SrGe2P2 (space group P4_2mc) / r2SCAN / field gradient Vzz (P) -7.73 ×10²¹ V/m² / field gradient's asymmetry (P) 0.60
AcPdRuO6 (space group P-31c) / r2SCAN / field gradient Vzz (O) -8.36 ×10²¹ V/m² / field gradient's asymmetry (O) 0.93 / quadrupole coupling size (O) 5.17 MHz / highest NQR line (O) 1.38 MHz
La2Ag4Zn5 (space group Fmmm) / r2SCAN / field gradient Vzz (La) 8.64 ×10²¹ V/m² / field gradient's asymmetry (La) 0.05 / quadrupole coupling size (La) 43.1 MHz / highest NQR line (La) 9.22 MHz / field gradient Vzz (Ag) -6.55 ×10²¹ V/m² / field gradient's asymmetry (Ag) 0.23
Mg2RhBi (space group P4/mmm) / r2SCAN / field gradient Vzz (Mg) 0.93 ×10²¹ V/m² / field gradient's asymmetry (Mg) 0.00 / quadrupole coupling size (Mg) 4.47 MHz / highest NQR line (Mg) 1.34 MHz / field gradient Vzz (Rh) 6.20 ×10²¹ V/m² / field gradient's asymmetry (Rh) 0.00
YPd7Ge2 (space group I4/mmm) / r2SCAN / field gradient Vzz (Y) -1.61 ×10²¹ V/m² / field gradient's asymmetry (Y) 0.00 / field gradient Vzz (Ge) -1.15 ×10²¹ V/m² / field gradient's asymmetry (Ge) 0.00 / quadrupole coupling size (Ge) 5.45 MHz / highest NQR line (Ge) 0.908 MHz
CaY2 (space group P-3m1) / r2SCAN / field gradient Vzz (Ca) -2.20 ×10²¹ V/m² / field gradient's asymmetry (Ca) 0.00 / quadrupole coupling size (Ca) 2.17 MHz / highest NQR line (Ca) 0.466 MHz
Sc4GaAsSe2 (space group P2/m) / r2SCAN / field gradient Vzz (Ga) 6.47 ×10²¹ V/m² / field gradient's asymmetry (Ga) 0.24 / quadrupole coupling size (Ga) 26.8 MHz / highest NQR line (Ga) 13.5 MHz / field gradient Vzz (As) -1.11 ×10²¹ V/m² / field gradient's asymmetry (As) 0.10
SrCe5P6 (space group C2/m) / r²SCAN+rVV10 / field gradient Vzz (Sr) -0.16 ×10²¹ V/m² / field gradient's asymmetry (Sr) 0.90 / quadrupole coupling size (Sr) 1.15 MHz / highest NQR line (Sr) 0.179 MHz
La2Ag3Au2 (space group C2/m) / r2SCAN / field gradient Vzz (La) 3.43 ×10²¹ V/m² / field gradient's asymmetry (La) 0.58 / quadrupole coupling size (La) 17.1 MHz / highest NQR line (La) 3.54 MHz
AgZnFeF6 (space group P-31c) / r²SCAN+U / field gradient Vzz (Ag) -0.35 ×10²¹ V/m² / field gradient's asymmetry (Ag) 0.09 / field gradient Vzz (Zn) 1.64 ×10²¹ V/m² / field gradient's asymmetry (Zn) 0.00 / quadrupole coupling size (Zn) 4.85 MHz / highest NQR line (Zn) 1.45 MHz
C6H6Br2Cl2CuN4 (space group P2_1/c) / r²SCAN+rVV10 / field gradient Vzz (Cu) -12.7 ×10²¹ V/m² / field gradient's asymmetry (Cu) 0.12 / quadrupole coupling size (Cu) 67.4 MHz / highest NQR line (Cu) 33.8 MHz / field gradient Vzz (Br) 79.8 ×10²¹ V/m² / field gradient's asymmetry (Br) 0.04
Zn6Ga8Sn (space group R-3) / r2SCAN / field gradient Vzz (Zn) -2.65 ×10²¹ V/m² / field gradient's asymmetry (Zn) 0.26 / quadrupole coupling size (Zn) 7.82 MHz / highest NQR line (Zn) 2.32 MHz / field gradient Vzz (Sn) -5.29 ×10²¹ V/m² / field gradient's asymmetry (Sn) 0.00
cubic potassium aluminate / r2SCAN / field gradient Vzz (K) 0.00 ×10²¹ V/m² / field gradient Vzz (Al) 0.00 ×10²¹ V/m² / field gradient Vzz (O) 2.12 ×10²¹ V/m² / field gradient's asymmetry (O) 0.00 / quadrupole coupling size (O) 1.31 MHz / highest NQR line (O) 0.393 MHz
Li2AgI3 (space group Cc) / r²SCAN+rVV10 / field gradient Vzz (Ag) 0.31 ×10²¹ V/m² / field gradient's asymmetry (Ag) 0.22
Sr8PdAg2 (space group C2/m) / r2SCAN / field gradient Vzz (Pd) -3.11 ×10²¹ V/m² / field gradient's asymmetry (Pd) 0.66 / quadrupole coupling size (Pd) 49.6 MHz / highest NQR line (Pd) 13.9 MHz / field gradient Vzz (Ag) -4.29 ×10²¹ V/m² / field gradient's asymmetry (Ag) 0.33
Mg3NiPd2Ga3 (space group P-62m) / r2SCAN / field gradient Vzz (Mg) -0.74 ×10²¹ V/m² / field gradient's asymmetry (Mg) 0.24 / quadrupole coupling size (Mg) 3.55 MHz / highest NQR line (Mg) 1.05 MHz / field gradient Vzz (Ni) 3.35 ×10²¹ V/m² / field gradient's asymmetry (Ni) 0.00
Y3Pt5Cu2 (space group P4/mbm) / r2SCAN / field gradient Vzz (Cu) -4.70 ×10²¹ V/m² / field gradient's asymmetry (Cu) 0.17 / quadrupole coupling size (Cu) 25.0 MHz / highest NQR line (Cu) 12.6 MHz
Na2TlInI6 (space group R3) / r²SCAN+rVV10 / field gradient Vzz (Tl) 1.17 ×10²¹ V/m² / field gradient's asymmetry (Tl) 0.00 / field gradient Vzz (In) -0.193 ×10²¹ V/m² / field gradient's asymmetry (In) 0.00 / quadrupole coupling size (In) 3.61 MHz / highest NQR line (In) 0.601 MHz
Ca6Bi2NS (space group Fm-3m) / r²SCAN+rVV10 / field gradient Vzz (S) 0.00 ×10²¹ V/m²
FeIr2 (space group Cmcm) / r2SCAN / field gradient Vzz (Fe) 1.04 ×10²¹ V/m²
Rb2Cd2InCl7 (space group I4/mmm) / r²SCAN+rVV10 / field gradient Vzz (Rb) -1.86 ×10²¹ V/m² / field gradient's asymmetry (Rb) 0.00 / quadrupole coupling size (Rb) 6.01 MHz / highest NQR line (Rb) 3.00 MHz / field gradient Vzz (Cd) -2.51 ×10²¹ V/m² / field gradient's asymmetry (Cd) 0.00
TlAgGeSe3 (space group P2_1/m) / r²SCAN+rVV10 / field gradient Vzz (Tl) -4.45 ×10²¹ V/m² / field gradient's asymmetry (Tl) 0.64 / field gradient Vzz (Ag) 5.57 ×10²¹ V/m² / field gradient's asymmetry (Ag) 0.45 / field gradient Vzz (Ge) -5.28 ×10²¹ V/m² / field gradient's asymmetry (Ge) 0.82
Ni8PtAs2 (space group Cm) / r2SCAN / field gradient Vzz (As) 6.37 ×10²¹ V/m² / field gradient's asymmetry (As) 0.37 / quadrupole coupling size (As) 47.9 MHz / highest NQR line (As) 24.5 MHz
NiTa4S8 (space group P6_3/mmc) / r2SCAN / field gradient Vzz (Ni) -0.14 ×10²¹ V/m² / field gradient's asymmetry (Ni) 0.00 / quadrupole coupling size (Ni) 0.566 MHz / highest NQR line (Ni) 0.283 MHz
Fe3Ni7Pd2 (space group C2/m) / r2SCAN / field gradient Vzz (Pd) 2.33 ×10²¹ V/m² / field gradient's asymmetry (Pd) 0.70 / quadrupole coupling size (Pd) 37.2 MHz / highest NQR line (Pd) 10.4 MHz
Y5Ir2Ag (space group I4/mcm) / r2SCAN / field gradient Vzz (Ag) -1.49 ×10²¹ V/m² / field gradient's asymmetry (Ag) 0.00
La8CoRh2Pt (space group P2/m) / r2SCAN / field gradient Vzz (Co) -8.27 ×10²¹ V/m² / field gradient's asymmetry (Co) 0.32 / quadrupole coupling size (Co) 84.0 MHz / highest NQR line (Co) 17.8 MHz / field gradient Vzz (Rh) -11.6 ×10²¹ V/m² / field gradient's asymmetry (Rh) 0.84
KTi(SO4)2·H2O (space group P21/m) / r²SCAN+U / field gradient Vzz (K) -1.36 ×10²¹ V/m² / field gradient's asymmetry (K) 0.10 / quadrupole coupling size (K) 1.98 MHz / highest NQR line (K) 0.991 MHz / field gradient Vzz (Ti) 7.53 ×10²¹ V/m² / field gradient's asymmetry (Ti) 0.80
SrHf(PO4)2 (space group C2/c) / r2SCAN / field gradient Vzz (Sr) -3.19 ×10²¹ V/m² / field gradient's asymmetry (Sr) 0.73 / quadrupole coupling size (Sr) 23.5 MHz / highest NQR line (Sr) 3.75 MHz / field gradient Vzz (Hf) -20.0 ×10²¹ V/m² / field gradient's asymmetry (Hf) 0.39
TlAsF6 (thallium hexafluoroarsenate) (space group R-3) / r2SCAN / field gradient Vzz (Tl) 0.62 ×10²¹ V/m² / field gradient's asymmetry (Tl) 0.00 / field gradient Vzz (As) -0.37 ×10²¹ V/m² / field gradient's asymmetry (As) 0.00 / quadrupole coupling size (As) 2.81 MHz / highest NQR line (As) 1.40 MHz
C15H17N3OS (space group P-1) / r²SCAN+rVV10 / field gradient Vzz (O) 17.4 ×10²¹ V/m² / field gradient's asymmetry (O) 0.74 / quadrupole coupling size (O) 10.8 MHz / highest NQR line (O) 2.97 MHz / field gradient Vzz (S) 17.7 ×10²¹ V/m² / field gradient's asymmetry (S) 0.93
BaIn2Te2Se2 (space group Cccm) / r²SCAN+rVV10 / field gradient Vzz (Ba) 3.86 ×10²¹ V/m² / field gradient's asymmetry (Ba) 0.26 / quadrupole coupling size (Ba) 22.0 MHz / highest NQR line (Ba) 11.1 MHz / field gradient Vzz (In) -5.17 ×10²¹ V/m² / field gradient's asymmetry (In) 0.29